Calculated properties

We ran r²SCAN + SOC on positive charge carriers (holes) in BaCuSb in P6_3/mmc, hexagonal (remark: The undoped crystal's own electrons and holes change the coefficient by 10 μV/K or more up to 10²⁰ per cm³ at 300 K, up to 10²⁰ at 600 K and up to 10²⁰ at 900 K, and the second set's often at heavier doping and lower temperature too. Those values, of which some even have their sign reversed, hang on the overlap, and on giving electrons and holes the same relaxation time. r2SCAN can close a real gap. HSE06 gives these bands no gap) and found that its Seebeck coefficient at 900 K (doping 1e+19 per cm³) is 7 μV/K, its Seebeck coefficient at 900 K (doping 1e+20 per cm³) is 37 μV/K and its Seebeck coefficient at 900 K (doping 1e+21 per cm³) is 58 μV/K.
When TiTaV2O6 in P1, triclinic is calculated with r²SCAN+U, the gap slope with pressure is -11.1 meV/GPa, the calculated gap slope with log volume is 2.03 eV, the calculated least direct gap slope with log volume is 1.12 eV, the log moment slope with log volume is 0.46 and the hydrostatic bulk modulus is 183 GPa.
We ran r²SCAN with HSE06 band edges on a substitutional nitrogen impurity at the oxygen site (N_O) in ScTaO4 in Pnc2, orthorhombic (4c position, (x, y, z) = (0.34, 0.74, 0.56)) (remark: further charges may be stable) and found that its unpaired electrons (charge +3) is 0.00, its unpaired electrons (charge +2) is 1 and its unpaired electrons (charge -1) is 0.00.
We ran r²SCAN+rVV10 on NbSe2Br2 in P-1, triclinic and found that its energy of formation is -0.90 eV per atom.
When Ti8C3N4 in P4332 is calculated with r²SCAN, the bulk modulus is 245 GPa.
When Cu4Sn in I4/m (-0.8% biaxial strain in the (001) plane) is calculated with r²SCAN, the lowest optical phonon at the zone centre (negative if imaginary) is 105.6 cm⁻¹.
We ran r²SCAN on La3Cu4Al2 in C2/m (remark: metallic, and in good metals electrons carry most of the heat) and found that its bulk over shear modulus is 2.79, its longitudinal sound speed is 4.04 km/s, its transverse sound speed is 1.99 km/s, its mean sound speed is 2.24 km/s, its Debye temperature is 240 K and its minimum lattice thermal conductivity is 0.58 W/(m K).
We ran PBEsol on ScCu2Si2 in I4/mmm, tetragonal and found that its volume is 14.2 Å³ per atom.
We ran PET-MAD-S 1.6+D3(BJ) (machine-learned potential) on Al5C3N in P6_3mc, hexagonal (biaxially strained by -1% in the (0001) plane) and found that its energy relative to the unstrained cell is 3.047 meV/atom and its mean in-plane stress, positive in tension is -4.399 GPa.
When C4H10F4GeS2 in P2_1/c, monoclinic is calculated with r²SCAN+D3(BJ), the energy of formation is -0.79 eV per atom.
We ran r²SCAN on Hf4GaSb in P4/mcc, tetragonal and found that its quadrupole coupling size (Ga) is 30.4 MHz, its highest NQR line (Ga) is 15.2 MHz, its field gradient Vzz (Sb) is 24.9 ×10²¹ V/m², its field gradient's asymmetry (Sb) is 0.00, its quadrupole coupling size (Sb) is 327 MHz and its highest NQR line (Sb) is 98.1 MHz.
When electrons as charge carriers in scheelite-type NaTcO4 in I4_1/a, tetragonal is calculated with r²SCAN + SOC, the Seebeck coefficient at 900 K (doping 1e+18 per cm³) is -765 μV/K, the Seebeck coefficient at 900 K (doping 1e+19 per cm³) is -567 μV/K, the Seebeck coefficient at 900 K (doping 1e+20 per cm³) is -370 μV/K and the Seebeck coefficient at 900 K (doping 1e+21 per cm³) is -180 μV/K.
We ran r²SCAN on Ca2SiF8 in C2/m, monoclinic (at a temperature of 600 K) and found that its median free path (heat carriers) is 3.3 nm, its median speed (heat carriers) is 3.1 km/s and its median lifetime (heat carriers) is 0.94 ps.
We ran PBEsol on NbCo4Ti5 in P4/mmm, tetragonal (remark: doubtful: two programs disagree under PBEsol) and found that its refractive index at 589 nm is 3.846 and its extinction coefficient at 193 nm is 2.336.
When Nb5MnIr4 in P4/mmm, tetragonal is calculated with HISS, the density of states within about 0.2 eV of the Fermi level is 0.445 states/eV per atom.
When K2ZrSe2S in C2/c, monoclinic is calculated with r²SCAN+rVV10 shifted to the HSE06 gap, the calculated onset above band gap is 0.09 eV, the onset of direct absorption at 10 per μm is 2.52 eV, the direct absorption at 589 nm is 0.00 per μm and the efficiency of an ideal solar cell 0.5 μm thick by direct absorption is 12.6 %.